Simulation summary

formula  space group  case  method  result
TiNb2C2  C2/m  (10-1) surface  r²SCAN  surface energy per unit area 2.14 J m-2
Fe3Ir  P6_3/mmc  -  MACE-MPA-0 (machine-learned potential)  elastic modulus C44 37.84 GPa; VRH Poisson's ratio 0.277; polycrystalline longitudinal elastic wave velocity v_l 3.095 km s⁻¹; polycrystalline shear wave velocity 1.719 km s⁻¹; elastic Debye temperature θ_D 245.9 K